Task: estimate the r2SCAN result for ZrScCuSe₄ (#74) (at 600 K).
Answer: intragrain lattice thermal conductivity along a for a grain size of 100 nm 1.5 W m⁻¹ K⁻¹, phonon thermal conductivity in the b direction inside one 100 nm grain 1.4 W m⁻¹ K⁻¹ and phonon thermal conductivity in the c direction inside one 100 nm grain 1.3 W m⁻¹ K⁻¹

Q: What does r2SCAN+rVV10 give for Sr₂SiSe₂S₂ (#11) (at 300 K)?
A: The intragrain lattice thermal conductivity along a for a grain size of 100 nm is 0.65 W m⁻¹ K⁻¹, the phonon thermal conductivity in the b direction inside one 100 nm grain is 0.89 W m⁻¹ K⁻¹ and the phonon thermal conductivity in the c direction inside one 100 nm grain is 0.71 W m⁻¹ K⁻¹.

Task: estimate the r2SCAN result for AlGaO₂ (#166) (at 600 K) (remark: These force constants put the top of the spectrum at 736 cm⁻¹, where frozen waves give 822, so the fit is doubtful).
Answer: intragrain lattice thermal conductivity along a for a grain size of 100 nm 16 W m⁻¹ K⁻¹, phonon thermal conductivity in the b direction inside one 100 nm grain 16 W m⁻¹ K⁻¹ and phonon thermal conductivity in the c direction inside one 100 nm grain 4.0 W m⁻¹ K⁻¹

Q: What does r2SCAN give for Y₃NS₃ (#62) (at 300 K)?
A: The intragrain lattice thermal conductivity along a for a grain size of 100 nm is 1.6 W m⁻¹ K⁻¹, the phonon thermal conductivity in the b direction inside one 100 nm grain is 4.4 W m⁻¹ K⁻¹ and the phonon thermal conductivity in the c direction inside one 100 nm grain is 1.3 W m⁻¹ K⁻¹.